Computed values

crystal  space group  method  distance to the next valence band [eV]
O₈Pb₅Te  P2₁/c, monoclinic  r²SCAN  0.00
BeBi₂Fr₄  R3̄m, rhombohedral  r2SCAN+rVV10  0.21
Ac₂K₃SmTe₆  C2/m, monoclinic  r2SCAN+rVV10  0.00
CdCl₅RbSr  C2/c, monoclinic  r2SCAN+rVV10  0.00
ClO₂SbSr  Cmcm, orthorhombic  r²SCAN  1.09
Cs₂Li₂S₄Ti  P4₂/mcm, tetragonal  r2SCAN+rVV10  0.14
Cd₂GeK₄Sn  Amm2, orthorhombic  r²SCAN  0.58
PtS₂ (platinum disulfide)  Fd3̄m, cubic  r²SCAN  0.00
Ag₂GaSbSe₄  I4̄, tetragonal  r2SCAN+rVV10  0.74
AlSiPS  P3m1  r2SCAN+rVV10  0.99
C₁₂H₈O₄  C2/c, monoclinic  r2SCAN+rVV10  0.43